Task: estimate the DFT (PBEsol) result for La4P2Te3 in P-6m2.
Answer: volume of the conventional unit cell (Z = 1) 309.0 Å³

Task: estimate the DFT (r2SCAN) result for thortveitite-type Sc2Ge2O7.
Answer: volume of the conventional unit cell 276.2 Å³ and number of formula units Z 2

Q: What does DFT (r2SCAN) give for Zn2In3MnS8 in R-3m?
A: The volume of the conventional unit cell (hexagonal axes) is 872.6 Å³ and the number of atoms in the cell is 42.

Q: What does DFT (r2SCAN) give for Mn2O3 in R-3c (remark: doubtful: this method may have relaxed the cell to another structure than the given one)?
A: The volume of the conventional unit cell (hexagonal axes, Z = 6) is 300.2 Å³ and the volume per atom is 10.01 Å³.

Q: What does PET-OMat-S+D3(BJ) (machine-learned potential) give for Ba6Au3AsP2 in Immm?
A: The volume of the conventional unit cell is 729.4 Å³, the number of formula units Z is 2 and the volume per atom is 30.39 Å³.

Q: What does DFT (r2SCAN) give for CaLaNi6Pt2B2 in P6/mmm?
A: The volume of the conventional unit cell (Z = 1) is 161.5 Å³ and the volume per atom is 13.46 Å³.

Task: estimate the DFT (r2SCAN) result for ZrSe in P63/mmc.
Answer: volume of the conventional unit cell 79.92 Å³, number of formula units Z 2 and volume per atom 19.98 Å³

Q: What does DFT (r2SCAN) give for LaCu2Si2 in I4/mmm?
A: The volume of the conventional unit cell is 170.3 Å³ and the number of atoms in the cell is 10.

Task: estimate the DFT (r2SCAN) result for MnRhNiGa in Pmmm.
Answer: volume of the conventional unit cell (Z = 1) 52.10 Å³

Q: What does DFT (r2SCAN) give for HfIr3Al2 in P4/mmm?
A: The volume of the conventional unit cell (6 atoms) is 88.02 Å³.

Task: estimate the DFT (PBEsol) result for MgLaNi2Si2 in P-3m1.
Answer: volume of the conventional unit cell 99.48 Å³ and number of atoms in the cell 6

Task: estimate the MACE-MPA-0+D3(BJ) (machine-learned potential) result for Ba3MgCd2O6 in C2.
Answer: volume of the conventional unit cell (Z = 2) 454.7 Å³ and volume per atom 18.95 Å³

Q: What does r2SCAN+U give for Fr3NpF7 in Cm?
A: The volume of the conventional unit cell (Z = 2) is 566.7 Å³.

Q: What does hybrid DFT (HSE06) give for YCd3 in Fm-3m?
A: The volume of the conventional unit cell (16 atoms) is 368.3 Å³ and the volume per atom is 23.02 Å³.

Task: estimate the PET-MAD-S 1.6 (machine-learned potential) result for CdO in P3m1.
Answer: volume of the conventional unit cell 194.6 Å³ and number of atoms in the cell 12

Q: What does PBE+D3(BJ) give for Al2SeS in P-6m2?
A: The volume of the conventional unit cell is 183.2 Å³ and the number of formula units Z is 2.

Task: estimate the DFT (r2SCAN) result for Sc4PAsBiSb in P2/m.
Answer: volume of the conventional unit cell (8 atoms) 181.7 Å³ and volume per atom 22.72 Å³

Q: What does SevenNet-l3i5 (machine-learned potential) give for Ir2ZnB2 in I4/mmm (remark: doubtful: it relaxed to a cell whose proportions differ from the given one's by over 8%)?
A: The volume of the conventional unit cell (10 atoms) is 117.7 Å³.

Task: estimate the r2SCAN+rVV10 result for MgMnCo2 in P4/mmm.
Answer: volume of the conventional unit cell 49.44 Å³, number of formula units Z 1 and volume per atom 12.36 Å³

Task: estimate the DFT (r2SCAN) result for TiWAgCu2 in I4mm.
Answer: volume of the conventional unit cell (10 atoms) 144.7 Å³

Task: estimate the DFT (PBEsol) result for L12 Zr3Al.
Answer: volume of the conventional unit cell (Z = 1) 81.07 Å³

Task: estimate the PET-OMat-S (machine-learned potential) result for O3-type NaCrS2.
Answer: volume of the conventional unit cell (hexagonal axes) 217.0 Å³ and number of atoms in the cell 12

Task: estimate the r2SCAN+rVV10 result for RbPdF6 in R-3m.
Answer: volume of the conventional unit cell (hexagonal axes) 363.7 Å³ and number of formula units Z 3

Q: What does DFT (LDA) give for 1T-PtS2 (remark: doubtful: it relaxed to a cell whose proportions differ from the given one's by over 8%)?
A: The volume of the conventional unit cell (Z = 1) is 49.80 Å³.

Q: What does DFT (r2SCAN) give for Mn3FePt4Ni5 in Cm (remark: not the ground state)?
A: The volume of the conventional unit cell (26 atoms) is 339.6 Å³.

Q: What does DFT (PBE) give for KInS2 in R-3m?
A: The volume of the conventional unit cell (hexagonal axes, Z = 3) is 296.8 Å³.

Task: estimate the DFT (PBE) result for HgMnO3 in R-3c.
Answer: volume of the conventional unit cell (hexagonal axes) 327.0 Å³ and number of atoms in the cell 30

Task: estimate the r2SCAN+D3(BJ) result for In2Ga2TeSe2S in Cm.
Answer: volume of the conventional unit cell 445.6 Å³ and number of atoms in the cell 16

Task: estimate the hybrid DFT (HSE06) result for Mg2Sn3S5 in R-3m.
Answer: volume of the conventional unit cell (hexagonal axes) 654.3 Å³, number of atoms in the cell 30 and volume per atom 21.81 Å³

Q: What does DFT (r2SCAN) give for Y3GaS6 in Cmc2_1?
A: The volume of the conventional unit cell (Z = 4) is 916.8 Å³ and the volume per atom is 22.92 Å³.

Task: estimate the r2SCAN+rVV10 result for MgCuP in F-43m.
Answer: volume of the conventional unit cell (Z = 4) 192.5 Å³

Q: What does DFT (r2SCAN) give for Zr4CoAg in P4/mmm?
A: The volume of the conventional unit cell (Z = 1) is 119.9 Å³ and the volume per atom is 19.98 Å³.